## K2Mo5O15 (space group C2/m, #12)
r²SCAN+rVV10 results
net magnetic moment μ: 0.00 μ_B/atom

## KTlF4 (space group P4/mmm)
HSE06 results
calculated lowest direct bandgap: 4.09 eV

## Na2OsTaO6 (space group C2/m)
r²SCAN+rVV10 results
volume: 11.3 Å³ per atom

## stannic fluoride (space group I4/mmm, #139), two-dimensional crystal, layer count 1
MACE-MPA-0+D3(BJ) (machine-learned potential) results
cleaving energy: 0.20 J/m²